Calculated properties

Task: estimate the r2SCAN meta-GGA result for Sr3(BH4)3(BO3) [Cmc21, #36].
Answer: E_f -1.1 eV per atom

Q: What does r2SCAN meta-GGA give for Ca3Pt3Cu [Cmcm, #63]?
A: The spectral width of the hyperbolic regime is 0.00 eV and the mean imaginary part of the interband dielectric function from 800 to 2500 nm is 24.

Task: estimate the r2SCAN shifted to the HSE06 gap result for CsEr2Cu3S5 [Cmcm].
Answer: refractive index n (λ → ∞) 2.56, high-frequency dielectric constant 6.57, refractive index at 589 nm 2.78, birefringence in the long-wavelength limit 0.068, birefringence value (Δn) at λ = 589 nm 0.105 and direct optical absorption onset E_onset at 1 μm⁻¹ 2.82 eV

Task: estimate the r2SCAN+rVV10 with HSE06 band edges result for the point defect H_i in dilanthanum trisulfide (La2S3) [Pnma, #62] (in the growth environment that most promotes this defect).
Answer: formation energy with the Fermi level at midgap 0.70 eV

Task: estimate the r2SCAN meta-GGA result for DyB2C2 [P4/mbm].
Answer: main component V_zz of the EFG tensor at B 1.46 ×10²¹ V/m², η_Q(B) 0.24, absolute value of the nuclear quadrupole coupling constant of boron 1.43 MHz, B NQR frequency ν_NQR (highest line) 0.721 MHz, main component V_zz of the EFG tensor at C 1.85 ×10²¹ V/m² and η_Q(C) 0.18

Task: estimate the r2SCAN meta-GGA result for CaLa2Si2 [P4/mbm, #127].
Answer: nearest-neighbour spacing d(Si–Si) 2.42 Å, distance between the nearest calcium and silicon atoms 3.17 Å and distance between the nearest lanthanum and silicon atoms 3.24 Å

Q: What does r2SCAN+U give for LiIn2VCl6 [R-3m, #166]?
A: The volume per atom is 24 Å^3/atom.

Q: What does r2SCAN meta-GGA give for CaVTeO6 [P-31c]?
A: The calculated minimum direct energy gap is 0.87 eV and the calculated E_gap with SO coupling is 0.78 eV.